{"compound": "sodium hexafluoroaluminate", "space_group": "Fm-3m", "method": "DFT (r2SCAN)", "unit cell volume [Å³]": 486.8, "number of formula units Z": 4, "volume per atom [Å³]": 12.17}
{"compound": "KBa", "space_group": "Pm-3m", "method": "DFT (LDA)", "unit cell volume [Å³]": 119.6, "number of formula units Z": 1}
{"compound": "Rb2AgNbSe4", "space_group": "Fddd", "method": "r²SCAN+rVV10", "unit cell volume (64 atoms) [Å³]": 2021}
{"compound": "silica", "space_group": "P213", "method": "DFT-PBE", "unit cell volume [Å³]": 376.7, "number of atoms in the cell": 24, "volume per atom [Å³]": 15.70}
{"compound": "BrCl3I2Ti2", "space_group": "Pm", "method": "optB88-vdW", "unit cell volume [Å³]": 233.6, "number of formula units Z": 1}
{"compound": "CuHgInSTe2", "space_group": "P1", "method": "MACE-MPA-0 (machine-learned potential)", "unit cell volume (Z = 2) [Å³]": 359.1}
{"compound": "As2S", "space_group": "P21/m", "method": "r²SCAN+rVV10", "unit cell volume [Å³]": 144.6, "number of atoms in the cell": 6}
{"compound": "Ag2Zr", "space_group": "P6/mmm", "method": "DFT (r2SCAN)", "unit cell volume (3 atoms) [Å³]": 55.83}
{"compound": "CoFeMn3NiPd2", "space_group": "C2/m", "method": "DFT-PBEsol", "unit cell volume [Å³]": 207.2, "number of formula units Z": 2}
{"compound": "Cu2Cr2O7", "space_group": "C2/m", "method": "SevenNet-0 (machine-learned potential)", "remark": "doubtful: it relaxed to a cell whose proportions differ from the given one's by over 8%", "unit cell volume (22 atoms) [Å³]": 307.0, "volume per atom [Å³]": 13.95}
{"compound": "NiAu3", "space_group": "I4/mmm", "method": "PET-OMat-S (machine-learned potential)", "unit cell volume (Z = 2) [Å³]": 129.3}
{"compound": "AgCuGaY", "space_group": "F-43m", "method": "DFT (LDA)", "unit cell volume (Z = 4) [Å³]": 271.0, "volume per atom [Å³]": 16.94}
{"compound": "AgO3Se", "space_group": "P21/m", "method": "r²SCAN+D4", "unit cell volume (20 atoms) [Å³]": 244.7}
{"compound": "AlCoRu", "space_group": "Cmcm", "method": "MACE-MPA-0 (machine-learned potential)", "unit cell volume [Å³]": 155.5, "number of atoms in the cell": 12, "volume per atom [Å³]": 12.96}
{"compound": "CoCrMn14", "space_group": "P4/mmm", "method": "MEAM (force field)", "unit cell volume [Å³]": 197.8, "number of atoms in the cell": 16}
{"compound": "CuMoNiTi3", "space_group": "I4/mmm", "method": "DFT-PBEsol", "unit cell volume (Z = 4) [Å³]": 339.8}
{"compound": "CoCu2O3", "space_group": "Pmmn", "method": "DFT (r2SCAN)", "unit cell volume (Z = 2) [Å³]": 122.1}
{"compound": "Al3DyMn", "space_group": "P4/mmm", "method": "DFT-PBE", "unit cell volume (Z = 3) [Å³]": 267.6}
{"compound": "neptunium trichloride", "space_group": "P63/m", "method": "AM05+U", "unit cell volume (Z = 2) [Å³]": 204.0}
{"compound": "Pa2Rb2Se6U", "space_group": "C2/m", "method": "r²SCAN+rVV10", "unit cell volume (22 atoms) [Å³]": 747.8, "volume per atom [Å³]": 33.99}
{"compound": "HfTaN2", "space_group": "C2", "method": "SevenNet-0 (machine-learned potential)", "unit cell volume (Z = 8) [Å³]": 361.4}
{"compound": "KCuZrTeS2", "space_group": "Cmcm", "method": "r²SCAN+rVV10", "unit cell volume [Å³]": 602.2, "number of formula units Z": 4, "volume per atom [Å³]": 25.09}
{"compound": "KMnSb2", "space_group": "I4/mmm", "method": "r²SCAN+rVV10", "unit cell volume [Å³]": 485.0, "number of formula units Z": 4}
{"compound": "GeTeS", "space_group": "P21/c", "method": "r²SCAN+rVV10", "unit cell volume (12 atoms) [Å³]": 355.1, "volume per atom [Å³]": 29.59}
{"compound": "HfN3NbZr", "space_group": "P3m1", "method": "PET-OMAD-S (machine-learned potential)", "unit cell volume (Z = 1) [Å³]": 67.30}
{"compound": "CdPd5", "space_group": "C2/m", "method": "DFT-PBEsol", "unit cell volume (12 atoms) [Å³]": 181.7}
{"compound": "Cd2MgTe4Zn", "space_group": "Amm2", "method": "DFT-PBE", "unit cell volume [Å³]": 544.5, "number of formula units Z": 2}
{"compound": "lead metatantalate", "space_group": "P4/mmm", "method": "DFT (r2SCAN)", "unit cell volume [Å³]": 125.0, "number of formula units Z": 1}
{"compound": "cubic perovskite YAlO3", "space_group": "Pm-3m", "method": "DFT-PBEsol", "unit cell volume (5 atoms) [Å³]": 49.53}
{"compound": "AgBPt", "space_group": "P-3m1", "method": "PET-OMAD-S (machine-learned potential)", "unit cell volume (Z = 4) [Å³]": 156.3}
{"compound": "AlNbPdPt", "space_group": "P4mm", "method": "DFT (r2SCAN)", "unit cell volume (4 atoms) [Å³]": 60.60, "volume per atom [Å³]": 15.15}
{"compound": "O6Ti2Zr", "space_group": "Cmc21", "method": "DFT (r2SCAN)", "unit cell volume [Å³]": 898.6, "number of formula units Z": 8}